{"formula": "AgGaSeTe", "sg": "Cc", "case": "n-type conduction", "xc": "r2SCAN with spin–orbit coupling", "remark": "The undoped crystal's own electrons and holes change the coefficient by 10 μV/K or more up to 10¹⁸ per cm³ at 900 K, and the second set's often at heavier doping and lower temperature too. Those values hang on the gap, and on giving electrons and holes the same relaxation time. r2SCAN usually makes a gap too narrow. HSE06 gives these bands a gap of 1.20 eV", "maximum power factor divided by relaxation time at 900 K with a Seebeck coefficient magnitude of at least 100 μV/K [×10¹⁰ W/(m K² s)]": 5.6}
{"formula": "Ga₃Ge₂NiSc₃", "sg": "P-62m", "xc": "r²SCAN", "modulus of rigidity [GPa]": 55.8, "E [GPa]": 141, "Poisson's ratio (μ)": 0.27, "density [g/cm³]": 6.03, "bulk modulus B [GPa]": 100, "universal elastic anisotropy (A_U)": 0.79}
{"formula": "Cs₂O₆PdTe", "sg": "P-3m1", "case": "(11-20) face, 9.6 Å film", "xc": "HSE", "calculated band gap [eV]": 3.28}
{"formula": "PdRh₂Te₂", "sg": "Ibam", "xc": "r²SCAN", "electronic density of states at the Fermi level N(E_F) [per eV per atom]": 0.29}